CuFeO3 (copper iron oxide) in Pnma by r²SCAN+U -> volume of the conventional unit cell 207.4 Å³, number of formula units Z 4, volume per atom 10.37 Å³